Calculated properties

Task: estimate the r2SCAN+rVV10 result for NaAsTeO₆ (P312).
Answer: mass per unit volume 4.89 g/cc and cohesive energy (E_coh) 4.08 eV per atom

Q: What does DFT-r2SCAN give for Sr₂Pt₂In (C2/c)?
A: The mass per unit volume is 8.97 g/cc, the decomposition energy ΔEd (compound minus competing phases) is -30 meV/atom, the cohesive energy (E_coh) is 4.38 eV per atom and the density of states at the Fermi level is 0.34 per eV per atom.

Task: estimate the DFT-r2SCAN result for BaYSnS (Cmcm).
Answer: mass per unit volume 5.23 g/cc, decomposition energy ΔEd (compound minus competing phases) 36 meV/atom, cohesive energy (E_coh) 4.71 eV per atom and density of states at the Fermi level 0.38 per eV per atom

Q: What does DFT-r2SCAN give for CuAgSn (Pnma)?
A: The mass per unit volume is 8.68 g/cc, the cohesive energy (E_coh) is 3.28 eV per atom and the density of states at the Fermi level is 0.287 per eV per atom.

Q: What does DFT-r2SCAN give for ScRu3Pd3P4 (P-6)?
A: The mass per unit volume is 8.34 g/cc, the cohesive energy (E_coh) is 5.15 eV per atom and the density of states at the Fermi level is 0.289 per eV per atom.

Q: What does r2SCAN+rVV10 give for NbOCl2 (C2/m)?
A: The mass per unit volume is 3.73 g/cc, the decomposition energy ΔEd (compound minus competing phases) is -35 meV/atom and the cohesive energy (E_coh) is 5.19 eV per atom.

Task: estimate the DFT-PBE result for CoWOF₆ (Cmc2₁).
Answer: mass per unit volume 4.71 g/cc, decomposition energy ΔEd (compound minus competing phases) 41 meV/atom and cohesive energy (E_coh) 4.89 eV per atom

Q: What does DFT-r2SCAN give for LaNi₂In (Pmma)?
A: The mass per unit volume is 7.97 g/cc, the cohesive energy (E_coh) is 4.33 eV per atom and the density of states at the Fermi level is 0.52 per eV per atom.

Task: estimate the DFT-r2SCAN result for VNiPt (Imm2).
Answer: mass per unit volume 13.15 g/cc, cohesive energy (E_coh) 5.45 eV per atom and density of states at the Fermi level 0.77 per eV per atom

Task: estimate the DFT-PBE result for Ba₃MgBi₂ (P4/mmm).
Answer: mass per unit volume 5.90 g/cc, decomposition energy ΔEd (compound minus competing phases) 114 meV/atom, cohesive energy (E_coh) 2.72 eV per atom and density of states at the Fermi level 0.40 per eV per atom

Q: What does DFT-PBEsol give for Al₄As₃N (P-43m)?
A: The mass per unit volume is 3.800 g/cc, the average nearest-neighbor distance is 2.162 angstrom, the length of lattice vector a is 5.331 angstrom, the average distance between As and its 4 nearest neighbours is 2.427 angstrom and the average distance between N and its 4 nearest neighbours is 2.004 angstrom.

Task: estimate the DFT-PBE result for CsBrF₆ (R-3m).
Answer: mass per unit volume 3.32 g/cc, decomposition energy ΔEd (compound minus competing phases) -157 meV/atom and cohesive energy (E_coh) 2.67 eV per atom

Q: What does DFT-PBEsol give for AgGa (R-3m)?
A: The mass per unit volume is 8.88 g/cc and the density of states at the Fermi level is 0.34 per eV per atom.

Q: What does r2SCAN+rVV10 give for KNi₂F₅ (C2/m)?
A: The mass per unit volume is 4.25 g/cc, the decomposition energy ΔEd (compound minus competing phases) is 96 meV/atom and the cohesive energy (E_coh) is 4.33 eV per atom.

Q: What does DFT-r2SCAN give for Bi₂Cd₆O₉ (P2)?
A: The mass per unit volume is 8.07 g/cc, the decomposition energy ΔEd (compound minus competing phases) is 75 meV/atom and the cohesive energy (E_coh) is 3.34 eV per atom.

Q: What does DFT-r2SCAN give for MnTi4N5 (I4/m)?
A: The mass per unit volume is 5.51 g/cc, the cohesive energy (E_coh) is 6.25 eV per atom and the density of states at the Fermi level is 0.37 per eV per atom.

Q: What does DFT-r2SCAN give for MnCoRhP (P4/nmm)?
A: The mass per unit volume is 8.44 g/cc, the decomposition energy ΔEd (compound minus competing phases) is 224 meV/atom, the cohesive energy (E_coh) is 4.57 eV per atom and the density of states at the Fermi level is 0.28 per eV per atom.

Q: What does DFT-r2SCAN give for CsGaSnTe₄ (I222)?
A: The mass per unit volume is 4.46 g/cc, the decomposition energy ΔEd (compound minus competing phases) is -6 meV/atom and the cohesive energy (E_coh) is 2.87 eV per atom.

Task: estimate the DFT-PBEsol result for rocksalt LaS ((001) in-plane biaxial strain of -2%).
Answer: mass per unit volume 6.017 g/cc, average nearest-neighbor distance 2.845 angstrom, d_min(S–first shell) 2.845 angstrom, maximum first-shell S–neighbour separation r_max 2.915 angstrom and relative change in the (001) interplanar spacing 0.413 %
Experiment gives unstrained LaS (cubic, Fm-3m) a density of 5.61 g/cm³ (298 K).

Q: What does DFT-r2SCAN give for Li₂IrSn₂ (I4₁/amd)?
A: The mass per unit volume is 7.56 g/cc, the cohesive energy (E_coh) is 3.75 eV per atom and the density of states at the Fermi level is 0.35 per eV per atom.

Task: estimate the r2SCAN+rVV10 result for CsH (Fd-3m).
Answer: mass per unit volume 3.64 g/cc, decomposition energy ΔEd (compound minus competing phases) 430 meV/atom and cohesive energy (E_coh) 1.43 eV per atom
Experiment gives CsH (Fm-3m) a cohesive energy of 82 kcal/mol. Experiment gives CsH (cubic, Fm-3m) a density of 3.41 g/cm³.

Task: estimate the DFT-r2SCAN result for Rb4Na15LiO10 (C2).
Answer: mass per unit volume 3.12 g/cc, decomposition energy ΔEd (compound minus competing phases) 23 meV/atom and cohesive energy (E_coh) 2.94 eV per atom

Q: What does r2SCAN+rVV10 give for PbHgF6 (R-3)?
A: The mass per unit volume is 7.09 g/cc, the decomposition energy ΔEd (compound minus competing phases) is 9 meV/atom and the cohesive energy (E_coh) is 3.07 eV per atom.

Q: What does r2SCAN+U give for double perovskite Ba₂MnMoO₆?
A: The mass per unit volume is 6.28 g/cc.

Q: What does DFT-r2SCAN give for BaCu₂O₂ (I4₁/amd)?
A: The mass per unit volume is 5.98 g/cc, the decomposition energy ΔEd (compound minus competing phases) is -4 meV/atom and the cohesive energy (E_coh) is 4.60 eV per atom.

Task: estimate the DFT-r2SCAN result for BaPb₃ (P6₃/mmc).
Answer: mass per unit volume 9.13 g/cc, cohesive energy (E_coh) 3.11 eV per atom and density of states at the Fermi level 0.43 per eV per atom
Experimentally, BaPb3 (Mg3In type, R-3m) has a density of 9.62 g/cm³ (single crystal, X-ray density, single-crystal X-ray diffraction).

Task: estimate the r2SCAN+rVV10 result for KTaS₃ (P2₁).
Answer: mass per unit volume 4.24 g/cc

Task: estimate the DFT-r2SCAN result for TaON (R-3m).
Answer: mass per unit volume 11.49 g/cc, decomposition energy ΔEd (compound minus competing phases) 305 meV/atom and cohesive energy (E_coh) 7.04 eV per atom

Q: What does DFT-r2SCAN give for ZrCo₂B₂ (I4/mmm)?
A: The mass per unit volume is 7.50 g/cc, the cohesive energy (E_coh) is 6.12 eV per atom and the density of states at the Fermi level is 0.338 per eV per atom.

Q: What does r2SCAN+rVV10 give for BeThO₃ (P2₁/m)?
A: The mass per unit volume is 7.83 g/cc, the decomposition energy ΔEd (compound minus competing phases) is 242 meV/atom and the cohesive energy (E_coh) is 7.29 eV per atom.

Task: estimate the DFT-r2SCAN result for La2Si2O7 (C2/m).
Answer: mass per unit volume 4.58 g/cc, decomposition energy ΔEd (compound minus competing phases) 62 meV/atom and cohesive energy (E_coh) 6.80 eV per atom
In the lab, La2Si2O7 (monoclinic, P21/c) shows a density of 4.85 g/cm³.

Task: estimate the DFT-PBE result for FeBe4Al (F-43m).
Answer: mass per unit volume 3.67 g/cc, decomposition energy ΔEd (compound minus competing phases) -70 meV/atom, cohesive energy (E_coh) 4.11 eV per atom and density of states at the Fermi level 0.59 per eV per atom